monoclinic ordered CdS₀.₇₅Se₀.₂₅ in Pc, #7
functional: r²SCAN
volume of the conventional unit cell (16 atoms): 420.8 Å³
volume per atom: 26.30 Å³

orthorhombic CsKS in Pnma, #62
functional: PBEsol
unit-cell volume: 404.0 Å³
number of atoms in the cell: 12
volume per atom: 33.67 Å³

monoclinic SbTeI (antimony telluroiodide) in C2/m, #12
functional: HSE06+D3
unit cell volume (12 atoms): 391.7 Å³

rhombohedral Li₈SnO₆ (octalithium stannate) in R3̄, #148
functional: rigid-ion Morse (force field)
unit cell volume (hexagonal axes): 401.6 Å³
number of atoms in the cell: 45

4H-strontium manganite in P6₃/mmc, #194
functional: r²SCAN
cell volume V: 232.0 Å³
number of atoms in the cell: 20

orthorhombic magnesium germanium nitride in Pna2₁, #33
functional: r2SCAN+rVV10
volume of the unit cell: 186.7 Å³
number of atoms in the cell: 16

Bi3Sb2S in P-3m1
functional: PBEsol
cell volume V (Z = 1): 173.0 Å³

cubic TlY₃ in Pm3̄m, #221
functional: r²SCAN
volume of the conventional unit cell (4 atoms): 115.7 Å³
volume per atom: 28.93 Å³

MnP-type PdGe in Pnma
functional: PBEsol
volume of the unit cell (Z = 4): 126.6 Å³
volume per atom: 15.82 Å³

cubic Ba₂O₆TiZr in Fm3̄m, #225
functional: PBEsol
unit cell volume (40 atoms): 540.6 Å³
volume per atom: 13.51 Å³

orthorhombic GeNbSi₃W in Amm2, #38
functional: PBEsol
cell volume V: 171.3 Å³
number of atoms in the cell: 12

Tl2SnTe5 in I4/mcm
functional: r2SCAN+rVV10
cell volume V (32 atoms): 1068 Å³
volume per atom: 33.39 Å³

schafarzikite-type MnO₄Sb₂
functional: r²SCAN
unit cell volume (28 atoms): 457.0 Å³

monoclinic BH₂O₅V in Cc, #9
functional: r²SCAN
unit cell volume (Z = 4): 313.2 Å³

trigonal Hf₅O₁₂Tl₄ in P3̄, #147
functional: r2SCAN+rVV10
cell volume (21 atoms): 330.1 Å³
volume per atom: 15.72 Å³

tetragonal AuBaGa₂Zn in I4̄m2, #119
functional: PBEsol
cell volume V: 217.4 Å³
number of atoms in the cell: 10

Ta6AgAl in Pm-3
functional: PET-OMat-S (machine-learned potential)
unit cell volume: 142.6 Å³
number of formula units Z: 1

cubic CsLi₃S₁₂Ta₄ in Im3̄, #204
functional: MACE-MPA-0 (machine-learned potential)
unit cell volume: 820.9 Å³
number of formula units Z: 2

rhombohedral InLu₂S in R3̄m, #166
functional: HSE06
unit cell volume (hexagonal axes, 12 atoms): 279.5 Å³

AuCu3-type In₃Y in Pm3̄m, #221
functional: r²SCAN
unit-cell volume (Z = 1): 98.26 Å³

monoclinic B₂CaS₄ in P2₁/c, #14
functional: r²SCAN
unit cell volume: 502.0 Å³
number of formula units Z: 4
volume per atom: 17.93 Å³

A15 GeTa₃
functional: PBEsol
volume of the unit cell: 134.0 Å³
number of formula units Z: 2
volume per atom: 16.74 Å³

BiGa2AlN4 in Pm
functional: PBEsol
conventional cell volume: 105.7 Å³
number of atoms in the cell: 8

SrSi in Cmcm
functional: revTPSS
volume of the conventional unit cell (8 atoms): 219.6 Å³

rhombohedral Cr₂Te₃ (chromium(III) telluride) in R3̄, #148
functional: MACE-MPA-0 (machine-learned potential)
unit-cell volume (hexagonal axes): 772.5 Å³
number of atoms in the cell: 30

YFeAsO6 in Pna21
functional: r2SCAN+U+rVV10
unit-cell volume (36 atoms): 380.2 Å³
volume per atom: 10.56 Å³

CdI2-type hafnium diselenide
functional: r2SCAN+rVV10
unit-cell volume (3 atoms): 75.65 Å³

La2Ga3Ge in Pmm2
functional: PBEsol
conventional cell volume (Z = 1): 136.3 Å³

orthorhombic Al₂Fe₃Si₄ in Cmcm, #63
functional: OFR2
conventional cell volume (36 atoms): 438.5 Å³

trigonal H₆LiNa₂Rh in P3̄m1, #164
functional: PBEsol
cell volume: 113.8 Å³
number of formula units Z: 1

Gd2NiP2 in P63/mmc
functional: r²SCAN
volume of the conventional unit cell: 196.3 Å³
number of formula units Z: 2

cubic Ba₂CaO₆U in Fm3̄m, #225
functional: PBEsol
unit cell volume (40 atoms): 645.2 Å³